Computed values

crystal	space group	case	observed	method	remark	result
Ag4SeF3	I4/mmm	-	-	r²SCAN	-	energy above the convex hull 32 meV per atom; cohesive energy of the solid 2.98 eV/atom; DOS at E_F 0.50 per eV per atom; bare linear specific-heat coefficient γ_b 9.36 mJ/(mol K²); crystal density 7.29 g/cc
amorphous (SnO2)0.74(Ga2O3)0.156(ZnO)0.104	-	-	-	r2SCAN+rVV10	a learned potential made the glass	vibrational entropy S_vib at 300 K 2.36 k_B per atom; zero-point energy 68.8 meV per atom
Gd1 N1	Fm-3m	-	density 9.105 g/cm³ (NaCl type)	r²SCAN	-	energy above the convex hull 0.0 meV per atom; cohesive energy of the solid 6.18 eV/atom; DOS at E_F 0.03 per eV per atom; bare linear specific-heat coefficient γ_b 0.14 mJ/(mol K²); crystal density 9.24 g/cc
Ag4 Ca3 Zn4	C2/m	-	-	r²SCAN	-	energy above the convex hull 47 meV per atom; cohesive energy of the solid 2.38 eV/atom; DOS at E_F 0.46 per eV per atom; bare linear specific-heat coefficient γ_b 11.9 mJ/(mol K²); crystal density 5.68 g/cc
hcp Ni	-	-	Ni (Fm-3m): Sommerfeld coefficient 7.05 mJ/(mol K²) (heat capacity); Ni (fcc, Fm-3m): cohesive energy 4.45 eV per atom (sublimation energy); Ni (α): density 8.9 g/cm³ (293 K)	r²SCAN	-	energy above the convex hull 47 meV per atom; cohesive energy of the solid 4.61 eV/atom; DOS at E_F 1.53 per eV per atom; bare linear specific-heat coefficient γ_b 3.62 mJ/(mol K²); crystal density 9.24 g/cc
Cu1 Ir2 O6	P42/mnm	-	-	PBEsol+DMFT	-	electronic specific heat coefficient 27.324 mJ/(mol K²)
V3GaC2	P63/mmc	-	-	r²SCAN	-	energy above the convex hull 0.0 meV per atom; cohesive energy of the solid 5.95 eV/atom; DOS at E_F 0.57 per eV per atom; bare linear specific-heat coefficient γ_b 8.10 mJ/(mol K²); crystal density 6.31 g/cc
C1 Cu1 Ir1 Sr2	P4/mmm	-	-	r²SCAN	-	energy above the convex hull 95 meV per atom; cohesive energy of the solid 4.57 eV/atom; DOS at E_F 0.35 per eV per atom; bare linear specific-heat coefficient γ_b 4.10 mJ/(mol K²); crystal density 6.44 g/cc; E_form (SOC) -0.127 eV/atom
GdCoAl4	Cmcm	double counting: fixed, bands: r2scan, kelvin: 600	-	r2SCAN+DMFT at 600 K with a fixed double counting	-	magnetic-ion share of the DMFT DOS at the gap edge where that share is smaller (0 if gapless or if a wide band sets the gap) 0.00 %; electronic heat capacity coefficient by DMFT 5.16 mJ/(mol K²)
Ca2 Sc1 Se3	Fddd	-	-	r²SCAN	-	energy above the convex hull 55 meV per atom; cohesive energy of the solid 4.74 eV/atom; DOS at E_F 0.44 per eV per atom; bare linear specific-heat coefficient γ_b 6.18 mJ/(mol K²); crystal density 4.21 g/cc
Ge1 Ti3	I-4	-	-	r²SCAN	-	heat capacity C_v at 50 K 17.2 J/(mol K); heat capacity C_v at 100 K 52.8 J/(mol K); heat capacity C_v at 200 K 83.2 J/(mol K); heat capacity C_v at 298 K 91.6 J/(mol K); heat capacity C_v at 600 K 97.6 J/(mol K); heat capacity C_v at 1000 K 99.2 J/(mol K)
Se1 V3	Pm-3n	-	-	PBEsol+DMFT	-	electronic specific heat coefficient 7.252 mJ/(mol K²)